## HgAgCaBr5 (C2/c, monoclinic)
r2SCAN+rVV10 results
energy above the convex hull: 89 meV per atom
cohesive energy (E_coh): 2.78 eV/atom
mass density: 4.56 g/cm3
ΔEf with SOC: -1.080 eV/atom

## KCeBr3 (C2/m)
r2SCAN+U results
energy above the convex hull: 31 meV per atom
mass density: 3.91 g/cm3

## ordered RbI0.375Br0.125Cl0.5 (R-3m, rhombohedral)
r2SCAN+rVV10 results
energy above the convex hull: 18 meV per atom
cohesive energy (E_coh): 3.12 eV/atom
mass density: 3.30 g/cm3
ΔEf with SOC: -2.007 eV/atom

## ordered Ba0.8Sr0.2O (I4/m, tetragonal)
DFT (r2SCAN) results
energy above the convex hull: 15 meV per atom
cohesive energy (E_coh): 5.20 eV/atom
mass density: 5.82 g/cm3

## RuAsTe (P2_1/c, monoclinic)
DFT (r2SCAN) results
energy above the convex hull: 136 meV per atom
cohesive energy (E_coh): 4.15 eV/atom
mass density: 8.44 g/cm3
ΔEf with SOC: -0.333 eV/atom
experiment: density 8.58 g/cm³ (arsenopyrite type, 298 K, X-ray density)

## Al3NdPb2O8 (Pn-3m, cubic)
DFT (r2SCAN) results
remark: 4f levels left out
energy above the convex hull: 16 meV per atom
mass density: 5.86 g/cm3
ΔEf with SOC: -2.766 eV/atom

## Ac2AgCsF8 (P2/m, monoclinic)
DFT (r2SCAN) results
energy above the convex hull: 89 meV per atom
cohesive energy (E_coh): 5.12 eV/atom
mass density: 5.97 g/cm3
ΔEf with SOC: -3.643 eV/atom

## Sr2CuWO6 (strontium copper tungstate) (I4/m, tetragonal)
DFT (r2SCAN) results
energy above the convex hull: 24 meV per atom
cohesive energy (E_coh): 5.76 eV/atom
mass density: 6.94 g/cm3
ΔEf with SOC: -2.501 eV/atom

## ordered Rb0.5Na0.5BiO2 (C2, monoclinic)
DFT (r2SCAN) results
energy above the convex hull: 40 meV per atom
cohesive energy (E_coh): 3.65 eV/atom
mass density: 6.06 g/cm3
ΔEf with SOC: -1.342 eV/atom

## Sn2AgNaCl6 (R3, rhombohedral)
r2SCAN+rVV10 results
energy above the convex hull: 39 meV per atom
cohesive energy (E_coh): 3.17 eV/atom
mass density: 3.49 g/cm3
ΔEf with SOC: -1.253 eV/atom

## RbVF4·2H2O (C2/c, monoclinic)
r2SCAN+U results
energy above the convex hull: 0.0 meV per atom
mass density: 2.93 g/cm3

## CrLiRb2O4 (Fddd, orthorhombic)
r2SCAN+U results
energy above the convex hull: 78 meV per atom
mass density: 3.46 g/cm3